First-principles data

Task: estimate the r2SCAN meta-GGA result for the Ca-Pd-In compound CaPdIn4 (space group No. 63).
Answer: elastic constant C11 98.8 GPa, elastic constant C12 32.4 GPa, elastic constant C13 53.4 GPa, elastic constant C22 116 GPa, elastic constant C23 43.5 GPa and elastic constant C33 78.4 GPa

Task: estimate the r²SCAN, with independent particles result for HfIr6InB (space group P4/mmm).
Answer: film k at 193 nm 2.05, film refractive index at 193 nm 1.93 and layer thickness d (OD = 3, λ = 193 nm) 52 nm